Calculated properties

1. BAs (P63/mmc): GFN1-xTB (tight binding) cell volume V 68.48 Å³, number of atoms in the cell 4
2. HgCd4S2Se3 (Cm): Stillinger-Weber (force field) unit cell volume 531.4 Å³, number of atoms in the cell 20, volume per atom 26.57 Å³
3. Cs2SnI6 (Fm-3m): PBEsol+D3(BJ) cell volume (Z = 4) 1387 Å³
4. Co3PdPt3 (R3): GGA-PBEsol volume of the unit cell (hexagonal axes, Z = 3) 277.4 Å³, volume per atom 13.21 Å³
5. CaZn4Te5 (I-4m2): PET-OMAD-S (machine-learned potential) unit cell volume 611.0 Å³, number of formula units Z 2
6. ZnSnO3 (P2/c): MACE-MPA-0+D3(BJ) (machine-learned potential) unit cell volume (Z = 4) 227.4 Å³
7. KFe2F7 (Cmmm): PBE+U unit cell volume 265.0 Å³, number of formula units Z 2
8. L21 FeCo2Ge: PET-OMat-S (machine-learned potential) unit cell volume (16 atoms) 188.7 Å³